DFT results

With r2SCAN with spin–orbit coupling, we obtain for Cu₂TeS₃ (Cc, monoclinic) a SOC-induced valence-band spin splitting of 7 meV, a valence-band linear Rashba/Dresselhaus spin-splitting coefficient of 0.15 eV Å and a conduction band spin-splitting energy of 100 meV.
With r2SCAN with spin–orbit coupling, we obtain for dicalcium nitride hydride (Fd-3m, cubic) a SOC-induced valence-band spin splitting of 0.00 meV, a valence-band linear Rashba/Dresselhaus spin-splitting coefficient of 0.00 eV Å, a conduction band spin-splitting energy of 0.00 meV and a SOC-induced spin-splitting parameter α (conduction band) of 0.00 eV Å.
With r2SCAN with spin–orbit coupling, we obtain for C2H6OS (P21/c) a SOC-induced valence-band spin splitting of 0.00 meV, a valence-band linear Rashba/Dresselhaus spin-splitting coefficient of 0.00 eV Å, a conduction band spin-splitting energy of 0.00 meV and a SOC-induced spin-splitting parameter α (conduction band) of 0.00 eV Å.
With r2SCAN with spin–orbit coupling, we obtain for CoGeS (P2₁, monoclinic) a SOC-induced valence-band spin splitting of 20 meV and a conduction band spin-splitting energy of 25 meV.
With r2SCAN with spin–orbit coupling, we obtain for Rb₃TlIn₂O₆ (C2/m, monoclinic) a SOC-induced valence-band spin splitting of 0.00 meV, a valence-band linear Rashba/Dresselhaus spin-splitting coefficient of 0.00 eV Å, a conduction band spin-splitting energy of 0.00 meV and a SOC-induced spin-splitting parameter α (conduction band) of 0.00 eV Å.
Calculations on AgAlP₂Se₆ (C2, monoclinic) with r2SCAN with spin–orbit coupling yield a SOC-induced valence-band spin splitting of 10 meV, a valence-band linear Rashba/Dresselhaus spin-splitting coefficient of 0.21 eV Å, a conduction band spin-splitting energy of 0.00 meV and a SOC-induced spin-splitting parameter α (conduction band) of 0.05 eV Å.
With r2SCAN with spin–orbit coupling, we obtain for Ac(CN₂)I (P2₁/m, monoclinic) a SOC-induced valence-band spin splitting of 0.00 meV, a valence-band linear Rashba/Dresselhaus spin-splitting coefficient of 0.00 eV Å, a conduction band spin-splitting energy of 0.00 meV and a SOC-induced spin-splitting parameter α (conduction band) of 0.00 eV Å.
Calculations on (B₂H₄Br₂)(H₂) (P-1, triclinic) with r2SCAN with spin–orbit coupling yield a SOC-induced valence-band spin splitting of 0.00 meV, a valence-band linear Rashba/Dresselhaus spin-splitting coefficient of 0.00 eV Å, a conduction band spin-splitting energy of 0.00 meV and a SOC-induced spin-splitting parameter α (conduction band) of 0.00 eV Å.
Calculations on beta-silver vanadium trioxide (Cm, monoclinic) with r2SCAN with spin–orbit coupling yield a SOC-induced valence-band spin splitting of 3 meV and a conduction band spin-splitting energy of 2 meV.
Calculations on KLi2SbI6 (R-3) with r2SCAN with spin–orbit coupling yield a SOC-induced valence-band spin splitting of 0.00 meV, a valence-band linear Rashba/Dresselhaus spin-splitting coefficient of 0.00 eV Å, a conduction-band split-off energy of 0.38 eV, a conduction band spin-splitting energy of 0.00 meV and a SOC-induced spin-splitting parameter α (conduction band) of 0.00 eV Å.
Calculations on lead monoselenide (I4/mmm, tetragonal) with r2SCAN with spin–orbit coupling yield a SOC-induced valence-band spin splitting of 0.00 meV, a valence-band linear Rashba/Dresselhaus spin-splitting coefficient of 0.00 eV Å, a conduction band spin-splitting energy of 0.00 meV and a SOC-induced spin-splitting parameter α (conduction band) of 0.00 eV Å.
Calculations on C₁₅H₁₂FN₃O (P2₁, monoclinic) with r2SCAN with spin–orbit coupling yield a SOC-induced valence-band spin splitting of 0.00 meV and a conduction band spin-splitting energy of 0.00 meV.
Calculations on Cs2NaC6N9 (P63/m) with r2SCAN with spin–orbit coupling yield a SOC-induced valence-band spin splitting of 0.00 meV, a valence-band linear Rashba/Dresselhaus spin-splitting coefficient of 0.00 eV Å, a conduction band spin-splitting energy of 0.00 meV and a SOC-induced spin-splitting parameter α (conduction band) of 0.00 eV Å.
Calculations on NbS3-I (P-1) with r2SCAN with spin–orbit coupling yield a SOC-induced valence-band spin splitting of 0.00 meV, a valence-band linear Rashba/Dresselhaus spin-splitting coefficient of 0.00 eV Å, a conduction band spin-splitting energy of 0.00 meV and a SOC-induced spin-splitting parameter α (conduction band) of 0.00 eV Å.
Calculations on C₁₆H₃₆Ag₂N₄O₅ (C2, monoclinic) with r2SCAN with spin–orbit coupling yield a SOC-induced valence-band spin splitting of 3 meV and a conduction band spin-splitting energy of 0.00 meV.
With r2SCAN with spin–orbit coupling, we obtain for NaPbYCl6 (P-31c) a SOC-induced valence-band spin splitting of 0.00 meV, a valence-band linear Rashba/Dresselhaus spin-splitting coefficient of 0.00 eV Å, a conduction band spin-splitting energy of 0.00 meV and a SOC-induced spin-splitting parameter α (conduction band) of 0.00 eV Å.